Simulation summary

| compound | space group | method | volume of the unit cell [Å³] | number of formula units Z |
|---|---|---|---|---|
| antiperovskite Mn3ZnN | Pm-3m | DFT-r2SCAN | 61.75 | 1 |